DFT results

compound, space group, theory, remark, lowest photon energy with direct absorption coefficient α_dir ≥ 1 μm⁻¹ [eV], calculated absorption threshold measured from the band-gap energy [eV], lowest photon energy with direct absorption coefficient α_dir ≥ 10 μm⁻¹ [eV], optical absorption coefficient for vertical transitions at a wavelength of 589 nm [per μm], maximum theoretical PV efficiency for a 0.5-micrometer-thick absorber (direct absorption only) [%]
SrTh(PO4)2, C2, r2SCAN shifted to the HSE06 gap, -, 7.14, 0.12, 7.41, 0.00, 0.0
KHf(CO3)(PO4), P21, r2SCAN shifted to the HSE06 gap, -, 6.86, 0.01, 7.50, 0.00, 0.0
tetragonal Rb2ScSi4O10F, I4/m, r2SCAN shifted to the HSE06 gap, -, 7.35, 0.74, 7.65, 0.00, 0.0
orthorhombic Rb2SrI3Br, Immm, r2SCAN+rVV10 shifted to the HSE06 gap, -, 4.71, 0.14, 5.52, 0.00, 0.0
MgGeO3, Pmma, r2SCAN shifted to the HSE06 gap, -, 4.61, 0.66, 5.64, 0.00, 0.0
monoclinic K3Bi2(PO4)3, C2/c, r2SCAN shifted to the HSE06 gap, -, 5.39, 0.05, 5.78, 0.00, 0.0
monoclinic C4H3BrN2, P21/c, r2SCAN+rVV10 shifted to the HSE06 gap, -, 4.54, 0.04, 4.76, 0.00, 0.0
triclinic Ca2Sb2O6(O2), P-1, r2SCAN shifted to the HSE06 gap, -, 4.77, 0.23, 5.85, 0.00, 0.0
V4OF11, P1, r2SCAN+U shifted to the HSE06 gap, -, 2.95, 0.03, 3.17, 0.00, 5.0
triclinic C14H14Cl2N2O4, P-1, r2SCAN+rVV10 shifted to the HSE06 gap, -, 5.13, 0.21, 5.35, 0.00, 0.0
triclinic SrAg2ZrCl8, P-1, r2SCAN+rVV10 shifted to the HSE06 gap, -, 3.47, 0.14, 4.22, 0.00, 1.3
rhombohedral K3Na3PbCl8, R-3m, r2SCAN+rVV10 shifted to the HSE06 gap, -, 5.27, 0.28, 5.37, 0.00, 0.0
NaLi4I5, I4/mmm, r2SCAN shifted to the HSE06 gap+SOC, -, 4.87, 0.06, 5.51, 0.00, 0.0
monoclinic Cs3IrF6, C2/m, r2SCAN shifted to the HSE06 gap+SOC, -, 6.27, 1.92, 8.78, 0.00, 0.0
tetragonal MgMnGa4Se8, P-4, r2SCAN+rVV10 shifted to the HSE06 gap, -, 2.91, 0.07, 3.40, 0.00, 5.6
CsK2CdBr5, I4/mcm, r2SCAN+rVV10 shifted to the HSE06 gap, -, 4.23, 0.20, 5.00, 0.00, 0.0
triclinic C26H24Cl2CoN4O8, P-1, r2SCAN+rVV10 shifted to the HSE06 gap, -, 3.47, 0.02, 5.76, 0.00, 1.3
trigonal K3GdNb2O8, P-3m1, r2SCAN shifted to the HSE06 gap, -, 5.95, 0.10, 6.31, 0.00, 0.0
monoclinic SbAsO4, P21/c, r2SCAN shifted to the HSE06 gap, -, 4.50, 0.27, 4.72, 0.00, 0.0
trigonal TlAsO3, P-31c, r2SCAN+rVV10 shifted to the HSE06 gap, -, 3.53, 0.58, 4.17, 0.00, 0.9
monoclinic C6H4N2S2, P21/c, r2SCAN+rVV10 shifted to the HSE06 gap, -, 3.40, 0.02, 3.43, 0.00, 1.7
orthorhombic Na2CaVO(PO4)2, Pnma, r2SCAN+U shifted to the HSE06 gap, -, 4.16, 0.11, 6.29, 0.00, 0.0
monoclinic Sr2InF7, P21/c, r2SCAN shifted to the HSE06 gap, -, 7.55, 0.08, 8.25, 0.00, 0.0
triclinic SbBO3, P-1, r2SCAN+rVV10 shifted to the HSE06 gap, -, 4.24, 0.28, 4.61, 0.00, 0.0
C6H6NO6PZn, P21/m, r2SCAN+rVV10 shifted to the HSE06 gap, -, 4.21, 0.16, 4.82, 0.00, 0.0
monoclinic Nd7S6Cl9, P2/c, r2SCAN+rVV10 shifted to the HSE06 gap, 4f levels left out, 3.29, 0.31, 4.18, 0.00, 2.0
monoclinic K3NaFeCl6, C2/m, r2SCAN+U+rVV10 shifted to the HSE06 gap, -, 5.27, 1.39, 5.32, 0.00, 0.0
PbMg3(CO3)4, R32, r2SCAN shifted to the HSE06 gap, -, 6.07, 0.01, 6.25, 0.00, 0.0
SrCaTi2O6, Cmcm, r2SCAN shifted to the HSE06 gap, -, 3.84, 0.26, 4.10, 0.00, 0.3
triclinic C13H16N4O7, P-1, r2SCAN+rVV10 shifted to the HSE06 gap, -, 4.56, 0.28, 4.92, 0.00, 0.0
orthorhombic CaYAgS3, Cmcm, r2SCAN shifted to the HSE06 gap, -, 2.94, 0.37, 3.80, 0.00, 4.7
monoclinic K2BaS12O12, P2/c, r2SCAN shifted to the HSE06 gap, -, 4.02, 0.07, 4.27, 0.00, 0.0